ScGaN2 in #59
functional: PBE
unit cell volume: 85.51 Å³
number of formula units Z: 2

ScTi2PdN in #140
functional: MS0
unit cell volume (20 atoms): 291.7 Å³
volume per atom: 14.58 Å³

Tl3Y3NpSe8 in #166
functional: r²SCAN+rVV10
unit cell volume (hexagonal axes, Z = 3): 1365 Å³

CoH in P63/mmc
functional: PBE
volume of the unit cell: 25.48 Å³
number of atoms in the cell: 4
volume per atom: 6.370 Å³

YAgAl in #187
functional: PET-OMAD-S (machine-learned potential)
volume of the unit cell: 125.9 Å³
number of atoms in the cell: 6

AlScIn2N4 in #65
functional: HSE06
volume of the conventional unit cell: 179.5 Å³
number of formula units Z: 2
volume per atom: 11.22 Å³

WAl5 in R32
functional: HSEsol
conventional cell volume (hexagonal axes, Z = 3): 269.6 Å³
volume per atom: 14.98 Å³

SrNiTeO6 in #146
functional: r²SCAN+U
unit cell volume (hexagonal axes, 27 atoms): 374.2 Å³

InYAl in P63/mmc
functional: PBEsol
unit-cell volume: 134.0 Å³
number of atoms in the cell: 6

RbCuZnSe2 in #67
functional: LDA
volume of the conventional unit cell (Z = 4): 479.4 Å³
volume per atom: 23.97 Å³

Ba2V2Se2OF2 in I4/mmm
functional: AM05
remark: not the ground state
unit cell volume (Z = 2): 326.5 Å³
volume per atom: 18.14 Å³

Ba2ZnTeO6 in #225
functional: r2SCAN
cell volume: 540.8 Å³
number of formula units Z: 4

Rb2Pd3S4 in #69
functional: r²SCAN+rVV10
unit cell volume (Z = 4): 868.0 Å³

Pb2SSe in R-3m
functional: PBEsol
cell volume (hexagonal axes): 324.2 Å³
number of formula units Z: 3
volume per atom: 27.02 Å³

NaLiTiF6 in #163
functional: r2SCAN
conventional cell volume (18 atoms): 219.6 Å³
volume per atom: 12.20 Å³

TmZr3 in #221
functional: r2SCAN
volume of the unit cell (Z = 1): 98.20 Å³

In6Al4P7NAs2 in Pm
functional: PBEsol
unit cell volume (Z = 1): 453.0 Å³

LaIn4AgS8 in #160
functional: PBEsol
unit cell volume (hexagonal axes, Z = 3): 1000 Å³
volume per atom: 23.82 Å³

Mn3FeNi4 in P4/mmm
functional: PET-OMat-S (machine-learned potential)
cell volume V (8 atoms): 96.03 Å³
volume per atom: 12.00 Å³

zinc telluride (ZnTe) in #216
functional: PBEsol
volume of the unit cell: 223.5 Å³
number of formula units Z: 4

Ca3Th2Ti2N6 in #139
functional: r2SCAN
unit-cell volume (Z = 2): 476.3 Å³
volume per atom: 18.32 Å³

ruarsite (RuAsS) in #14
functional: SevenNet-l3i5 (machine-learned potential)
volume of the conventional unit cell (12 atoms): 198.9 Å³

hexagonal gadolinium oxide in #164
functional: SevenNet-0 (machine-learned potential)
volume of the conventional unit cell: 72.32 Å³
number of atoms in the cell: 5

K2TiS3 in #63
functional: r2SCAN
unit cell volume: 637.7 Å³
number of atoms in the cell: 24